OFR2 run on aluminum gallium nitride Al4GaN5 in Immm finished: electron band mass = 0.53 m₀
DFT (r2SCAN) run on ZnCrO4 (zinc chromate) in C2/m finished: electron band mass = 4.00 m₀
DFT (r2SCAN) run on KHfON in Pca21 finished: electron band mass = 0.72 m₀
DFT (r2SCAN) run on La2Cu2O5 in Pbam finished: electron band mass = 1.70 m₀
HSE06+D3(BJ) run on BiSbS2Br2 in P-1 finished: electron band mass = 0.29 m₀
DFT (r2SCAN) run on scandium indium sulfide Sc3InS6 in R3 finished: electron band mass = 0.91 m₀
SCAN+rVV10 run on InAl3As2Sb2 in Cm finished: electron band mass = 0.16 m₀
r2SCAN+U run on EuFeP2O7 in P-1 finished: electron band mass = 17.00 m₀